First-principles data

With r²SCAN, we obtain for CuYZr (Cmcm) an elastic stiffness constant C<sub>44</sub> of 42.1 GPa, an elastic stiffness constant C<sub>55</sub> of 37.7 GPa and an elastic stiffness constant C<sub>66</sub> of 37.2 GPa.
Calculations on Ge<sub>2</sub>O<sub>9</sub>Ta<sub>2</sub> (R-3c) (temperature: 300, grain: 20) with Boltzmann equation in PET-MAD, on a structure that the potential relaxed and DFT didn't yield a κ<sub>C</sub>/(κ<sub>P</sub> + κ<sub>C</sub>) at 300 K (phonon BTE, ML potential) of 7.00 %, a MLIP-BTE ratio of four-phonon to total scattering for heat-conducting modes at T = 300 K of 6.0 %, a thermal-conductivity-weighted median phonon mean free path at 300 K from the BTE with a machine-learning interatomic potential of 71.2 nm, a phonon thermal conductivity along a at 300 K from the BTE with MLIP force constants of 6.74 W/(m K), a b-axis lattice thermal conductivity at 300 K (machine-learned interatomic potential, phonon BTE) of 6.74 W/(m K) and a κ<sub>L</sub> along c at 300 K (MLIP-BTE) of 8.78 W/(m K).
With r²SCAN, we obtain for Au<sub>6</sub>MnZn (C2/m) a ρ of 16.09 g/cm³, a ΔE vs. competing phases of 14 meV atom⁻¹, a cohesion energy of 3.33 eV per atom and a DOS(E<sub>F</sub>) of 0.28 per eV per atom.
Calculations on Hg6SSeTe4 (P3m1) with PBEsol yield a lowest ω<sub>opt</sub>(Γ) (< 0 if imaginary) of 14.89 cm^-1.
With r²SCAN, we obtain for Ag<sub>2</sub>Ti (P4/nmm) a product λ⟨ω²⟩ of EPC constant and mean square phonon frequency in r2SCAN, with any SOC correction of 148 meV² and an Allen–Dynes logarithmic average frequency of 16.4 meV.
Calculations on S on N's site in ZnAlON (Pmc21) with HSE06 yield a transition level ε(+1/0) measured from the VBM of 3.40 eV and a transition level ε(+1/0) measured down from the CBM of 0.05 eV.
With HSE06, we obtain for Al<sub>2</sub>MoNi (Fm-3m) (+1% (001) biaxial strain) a lowest ω<sub>opt</sub>(Γ) (< 0 if imaginary) of 188.3 cm^-1.
With r²SCAN, we obtain for C<sub>3</sub>Ca<sub>3</sub>IrN<sub>3</sub> (P6<sub>3</sub>/m) a mean Bader effective charge Q<sub>B</sub> of Ca of 1.54 e, a mean Bader effective charge Q<sub>B</sub> of Ir of -0.36 e, a mean Bader effective charge Q<sub>B</sub> of C of 0.23 e and a mean Bader effective charge Q<sub>B</sub> of N of -1.65 e.
With r²SCAN, we obtain for hexagonal B<sub>2</sub>Os an imaginary dielectric function ε<sub>2</sub> (interband only) at 3 eV of 18 and an imaginary dielectric function ε<sub>2</sub> (interband only) at 5 eV of 13.
With r2SCAN+rVV10, we obtain for a-Si–Ge–Ca–O (19.9 at.% Si, 10.1 at.% Ge, 4.9 at.% Ca and 65 at.% O) (remark: a learned potential made the glass; this method failed its lab check; its conductivities tend to be low) an Allen–Feldman thermal conductivity κ<sub>AF</sub> at T = 600 K of 0.843 W/(m K).
With r2SCAN+rVV10, we obtain for F-43m CdS(100) deposited on P-4m2 AlInP<sub>2</sub>(001) [zincblende (100)], fit 4 (remark: not checked against measurements) a ΔE<sub>v</sub> (CdS relative to AlInP<sub>2</sub>) of -0.51 eV and a ΔE<sub>c</sub> (CdS relative to AlInP<sub>2</sub>) of -0.79 eV.
Calculations on F on O's site in Zn3BeO4 (Pmn21) (site 2a at 0 0.12 0.61, in the growth that favours it most) with r2SCAN with HSE06 band edges yield a formation energy (charge +1, Fermi level at VBM) of -2.25 eV and a formation energy (charge 0, Fermi level at VBM) of 1.18 eV.
Calculations on BaMgZn (P-62m) with r²SCAN yield a ρλ figure of merit along the worst transport axis of 28.3 ×10⁻¹⁶ Ω m².
With HSE06, we obtain for zinc hopping between interstitial positions in LiO<sub>3</sub>Ta (R3c) (rhombohedral, 2+ charge state) a migration barrier in the (0 0 1) plane of 1.90 eV.
With r2SCAN+rVV10, we obtain for Ce<sub>2</sub>KLiSe<sub>4</sub> (Cmcm) a net magnetization of 0.00 μB per atom.
With r²SCAN, we obtain for the (010) surface of TiSnO4 (Cmmm) a surface ionization potential of 7.45 eV.
Calculations on Mo<sub>2</sub>RhS<sub>2</sub>Se<sub>4</sub> (P3m1) with rVV10 yield an electronic DOS in a window of about ±0.2 eV centered on the Fermi energy of 0.309 states/eV per atom.
Calculations on interstitial P in Ga2SbP (I-42d) with HSE06 (remark: further charges may be stable) yield a transition level ε(+1/-1) measured from the VBM of 0.70 eV and a transition level ε(+1/-1) measured down from the CBM of 0.90 eV.
With r2SCAN+rVV10, we obtain for Br<sub>4</sub>STl<sub>6</sub> (P4/mnc) a DOS-weighted average of E − E<sub>VBM</sub> over occupied Br 4p states of -2.48 eV.
With r²SCAN, we obtain for Al<sub>3</sub>CrSc<sub>2</sub> (P6<sub>3</sub>/mmc) a bare plasma frequency ω<sub>pl</sub> of 2.35 eV, an RMS Fermi velocity of 3.64 ×10⁵ m/s, a ρ<sub>0λ</sub> product of 35.3 ×10⁻¹⁶ Ω m², an ω<sub>p</sub>,min of 2.19 eV, a maximum plasma frequency of 2.43 eV and a ρ<sub>0λ</sub> along the best axis of 32.2 ×10⁻¹⁶ Ω m².
With r2SCAN+rVV10, we obtain for Ce<sub>2</sub>K<sub>2</sub>S<sub>5</sub> (Cmce) a convex hull distance ΔE<sub>hull</sub> of 41 meV atom⁻¹, a cohesion energy of 4.78 eV per atom and a ρ of 3.83 g/cm³.
With r2SCAN+U, we obtain for InMg<sub>2</sub>O<sub>6</sub>W (P1) a heat of formation of -2.44 eV per atom.
With MACE-MPA-0 (machine-learned potential), we obtain for Co<sub>4</sub>Ga (I4/m) (-1.2% (001) biaxial strain) an energy difference ΔE with respect to the unstrained lattice of 2.268 meV atom⁻¹ and a mean in-plane stress σ<sub>∥</sub> (positive = tensile) of -2.749 GPa.
With r²SCAN, we obtain for La<sub>3</sub>MgNi<sub>3</sub> (Cmcm) an imaginary dielectric function ε<sub>2</sub> (interband only) at 0.5 eV of 74, an imaginary dielectric function ε<sub>2</sub> (interband only) at 0.75 eV of 51, an imaginary dielectric function ε<sub>2</sub> (interband only) at 1 eV of 42, an imaginary dielectric function ε<sub>2</sub> (interband only) at 1.25 eV of 29, an imaginary dielectric function ε<sub>2</sub> (interband only) at 1.5 eV of 25 and an imaginary dielectric function ε<sub>2</sub> (interband only) at 2 eV of 22.
Calculations on Ba<sub>3</sub>NaO<sub>6</sub>Ta (R-3c) with r²SCAN yield an EFG tensor eigenvalue V<sub>zz</sub> for O of -0.55 ×10²¹ V/m², an electric field gradient asymmetry η at the oxygen nucleus of 0.75, an O quadrupolar coupling constant C<sub>Q</sub> (absolute value) of 0.339 MHz and a highest O NQR frequency of 0.094 MHz.
With r²SCAN, we obtain for Al<sub>8</sub>Ir<sub>2</sub>V (Immm) a reflectance at 450 nm of 47 %, a reflectance at 550 nm of 45 %, a reflectance at 633 nm of 47 % and a reflectance at 650 nm of 48 %.
Calculations on Au<sub>4</sub>Ba<sub>5</sub>Mg<sub>4</sub> (I4/m) with r²SCAN yield a D(E<sub>F</sub>) of 0.74 per eV per atom.
Calculations on bismuth substituting for gallium in GaInO<sub>4</sub>Zn (R3m) (at the allowed chemical potentials that minimize its formation energy) with r2SCAN with HSE06 band edges (remark: further charges may be stable) yield an energy of defect formation with the Fermi level at the gap centre of 1.61 eV.
With r2SCAN+rVV10, we obtain for C<sub>10</sub>H<sub>26</sub>IKN<sub>2</sub>O<sub>6</sub> (P-1) an EFG tensor eigenvalue V<sub>zz</sub> for K of 1.15 ×10²¹ V/m², an electric field gradient asymmetry η at the potassium nucleus of 0.35, a K quadrupolar coupling constant C<sub>Q</sub> (absolute value) of 1.68 MHz, a highest K NQR frequency of 0.858 MHz, an EFG tensor eigenvalue V<sub>zz</sub> for N of -0.22 ×10²¹ V/m² and an electric field gradient asymmetry η at the nitrogen nucleus of 0.51.
Calculations on Pu2SnCl8 (C2/m) with r2SCAN+rVV10 yield a number of 6d electrons per plutonium atom in filled states of 1.8, a number of 5f electrons per plutonium atom in filled states of 5.2, a DOS-weighted average of E − E<sub>VBM</sub> over occupied Pu 5f states of -0.77 eV, a number of 5s electrons per tin atom in filled states of 2.0, a DOS-weighted average of E − E<sub>VBM</sub> over occupied Sn 5s states of -5.33 eV and a number of 5p electrons per tin atom in filled states of 1.3.
With r2SCAN+U+rVV10, we obtain for CrSnF7 (Cmme) a largest local moment of 2.38 μB, a magnetization of 0.00 T and a magnetic energy difference ΔE = E<sub>other</sub> − E<sub>FM</sub> (lowest-energy other order) of -1 meV per magnetic atom.
Calculations on AgBrK<sub>2</sub>O (P4/mmm) with PBEsol yield an elastic stiffness coefficient c<sub>33</sub> of 141.8 GPa, an elastic stiffness coefficient c<sub>44</sub> of 13.00 GPa, a Poisson's ratio from the Hill-averaged bulk and shear moduli of 0.264, a polycrystalline longitudinal sound velocity of 3.812 km s⁻¹, a transverse sound velocity v<sub>t</sub> of the polycrystalline aggregate of 2.159 km s⁻¹ and a Debye temperature derived from elastic moduli of 247.4 K.